Calculated properties

[r²SCAN] ZrCrMn [Pm]: average QTAIM atomic volume of Zr = 16.1 Å3, average QTAIM atomic volume of Cr = 16.6 Å3, average QTAIM atomic volume of Mn = 17.1 Å3
[r²SCAN+rVV10 with HSE06 band edges] InGaO3(10-10) covered by SrZnO2(001), coincidence cell 2: valence-band edge of the film above that of the substrate = 0.677 eV, conduction-band edge of the film above that of the substrate = 1.24 eV
[r²SCAN+rVV10] Cs3Sb2Br9 [P-3m1], 121Sb Mössbauer parameters: Sb Mössbauer shift δ (w.r.t. InSb) = -8.65 mm/s, Sb quadrupole coupling constant = 1.74 mm/s, principal component of the electric field gradient at the antimony site = -3.97 ×10²¹ V/m², asymmetry parameter of the electric field gradient at Sb = 0.00
[G0W0+BSE] SbF3 [Ama2], pressurized to 1.5 GPa (remark: doubtful: the step to a band edge, which was taken from another method's bands, may not hold here): energy of the lowest optically active exciton = 5.990 eV
[MACE-MPA-0 (machine-learned potential)] Pt2CoNi2Al3 [R3m]: enthalpy of formation = -0.63 eV per atom
[r²SCAN] Co3Ga [Pmmn]: enthalpy of formation = -0.04 eV per atom
[r²SCAN+rVV10] NdB6(111) with a NiB(010) overlayer: work of separation per unit area = 2.08 J/m^2, d_min (film–substrate) = 1.86 Å, contact potential = 1.00 eV
[r²SCAN] Ba2Cd3In [Cm]: ρλ product along the least favorable axis = 40.5 ×10⁻¹⁶ Ω m²
[MACE-MPA-0 (machine-learned potential)] RuAsTe [P21/c], +1.8% shear strain between [100] and [010]: lowest ω_opt(Γ) (< 0 if imaginary) = 88.37 cm-1
[DFT-LDA] B2 PdCu [Pm-3m], -0.5% biaxial strain in the (111) plane (remark: without LO-TO splitting): maximum zone-center phonon frequency (no LO-TO splitting) = 236 cm-1
[r²SCAN] La4NS3 [I4/mmm]: La 5d projected DOS at the Fermi level (states/eV per La atom) = 0.66, La 4f projected DOS at the Fermi level (states/eV per La atom) = 0.14, N 2p projected DOS at the Fermi level (states/eV per N atom) = 0.063, S 3p projected DOS at the Fermi level (states/eV per S atom) = 0.050
[GGA-PBEsol] L10 TiIr, [001]–[100] shear strain: +5.4%: theoretical VBM–CBM gap = 0.00 eV [experimental value: unstrained TiIr (phase not stated): band gap 0 eV (a metal, no gap)]